DFT results

| formula | space group | system | theory | remark | result |
|---|---|---|---|---|---|
| Ge2SnF8 | #12 | 2D slab, 2L | optB88-vdW | - | surface ionization energy 7.38 eV |
| InIrTi2 | #123 | - | r2SCAN | metallic, and in good metals electrons carry most of the heat | bulk-to-shear modulus ratio 1.69; longitudinal speed of sound 5.09 km/s; shear wave velocity 2.92 km/s; mean sound velocity vm 3.25 km/s; Debye temperature 375 K; κph,min 0.92 W m⁻¹ K⁻¹ |
| Cs2ZnN12(0 1 0) | #29 | outermost layer Cs (out of Cs2N2), subsurface half a plane of N, half a plane of N, half a plane of N, CsN2 (out of Cs2N2) and N, from the bulk band edges | HSE06 | - | surface ionization energy 5.22 eV |
| Cs2SiH4F2 | #12 | - | r2SCAN | - | electron band mass 0.73 mₑ |
| InCu2Se2S | #9 | - | r2SCAN | - | PDOS(EF) of copper 3d orbitals per eV per atom of Cu 0.57; PDOS(EF) of indium 5s orbitals per eV per atom of In 0.014; PDOS(EF) of indium 5p orbitals per eV per atom of In 0.048; PDOS(EF) of selenium 4p orbitals per eV per atom of Se 0.67; PDOS(EF) of sulfur 3p orbitals per eV per atom of S 0.23 |
| interface of In0.1875Al0.5625Ga0.25P with AlAs0.5625P0.4375 on a (001) AlAs0.4375P0.5625 substrate | - | - | HSE06 + SOC | - | valence band lineup (In0.1875Al0.5625Ga0.25P measured from AlAs0.5625P0.4375) -0.071 eV; calculated energy gap of In0.1875Al0.5625Ga0.25P 2.163 eV; calculated energy gap of AlAs0.5625P0.4375 2.003 eV |
| Ru2Y2CP2 | #12 | - | r2SCAN | - | Bader partial charge averaged over Y sites 1.74 e; Bader partial charge averaged over Ru sites -0.14 e; Bader partial charge averaged over C sites -1.26 e; Bader partial charge averaged over P sites -0.98 e |
| SnAu4 | #12 | - | r2SCAN | - | ⟨ε2^inter⟩ (800–2500 nm) 54 |
| InCoKCl6 | #5 | - | r2SCAN+U+rVV10 | - | dNN(Co–Cl) 2.45 Å; dNN(In–Cl) 2.52 Å; dNN(K–Cl) 3.08 Å |
| Ga2In6PdO8 | #225 | - | r2SCAN | - | n-type DOS effective mass 0.18 mₑ; effective DOS Nc (T = 300 K) 2e+18 cm^-3; energy distance from the lowest conduction band to the next 2.56 eV; valence-band hole effective mass 5.2 mₑ; density of states effective mass of holes 29 mₑ; valence band effective density of states Nv at 300 K 3.8e+21 cm^-3 |
| AlBAs2 | #160 | - | HSE06 | - | calculated band-gap energy 1.32 eV |
| ordered In0.25Ga0.25Al0.5P(1 0 0) | #121 | d_slab = 13.9 Å | LDA | doubtful: it includes the strain energy of another functional's geometry | γ_surf 1.28 J m-2 |
| Sc4P2Se | R-3m | - | r2SCAN | - | scandium 3d occupation number per atom 1.8; centre of gravity of the occupied Sc 3d states with respect to the Fermi energy -2.49 eV; phosphorus 3p occupation number per atom 4.1; centre of gravity of the occupied P 3p states with respect to the Fermi energy -3.40 eV; selenium 4p occupation number per atom 4.8; centre of gravity of the occupied Se 4p states with respect to the Fermi energy -4.54 eV |
| Cu3TeS3Cl | R3m | - | r2SCAN | - | ΔHf -0.31 eV per atom |
| Sc4MnMgS8 | #160 | 300 K | r2SCAN | - | cubic-to-harmonic force ratio in percent at classical thermal displacements 20; 100 × τ_4ph⁻¹/τ_total⁻¹ for heat-carrying modes 6; percentage of lattice thermal conductivity from wave-like tunnelling 7 |
| Ti2V4O9 | P-3c1 | - | HSE06 | - | electronic dielectric constant 9.17; index of refraction 3.03; n_max − n_min 1.115; optical reflectivity at photon energies below Eg 0.254; optical polarizability 27.0 Å³ per formula unit |
| Al3YN4 | #8 | hole transport | HSE06 + SOC | - | Seebeck coefficient (1e+18 cm⁻³ doping, 900 K) 788 μV K⁻¹; Seebeck coefficient (1e+19 cm⁻³ doping, 900 K) 590 μV K⁻¹; Seebeck coefficient (1e+20 cm⁻³ doping, 900 K) 392 μV K⁻¹; Seebeck coefficient (1e+21 cm⁻³ doping, 900 K) 198 μV K⁻¹ |
| CrIn2MnO6 | #1 | - | r2SCAN+U | - | net magnetization 0.00 μ_B/atom |
| wolframite-type scandium tantalate | - | - | MACE-MPA-0 (machine-learned potential) | - | mean atomic volume 12.0 Å³ per atom |
| FeIr2 | C2/m | - | r2SCAN | - | size of the spin moment per iron atom with spin-orbit interaction included 3.06 μ_B |
| Lu2SbTe | #123 | - | WC | - | density of states N(E) averaged over approximately EF ± 0.2 eV 0.352 states/eV per atom; average electron speed at the Fermi level 7.635 10⁵ m/s |
| Ti4ScTe8 | #166 | - | r2SCAN+rVV10 | - | density of states at the Fermi level 0.42 per eV per atom |
| C12H13CdNO6S2 | #4 | - | r2SCAN+rVV10 | - | average Bader volume per N atom 14.3 Å³; average Bader volume per H atom 6.4 Å³; average Bader volume per Cd atom 14.5 Å³; average Bader volume per C atom 9.1 Å³; average Bader volume per O atom 16.8 Å³; average Bader volume per S atom 13.9 Å³ |
| CuGdO2(11-20) | #166 | outermost layer CuGdO2, subsurface CuGdO2, from the bulk band edges | HSE06 | - | surface EA 0.91 eV |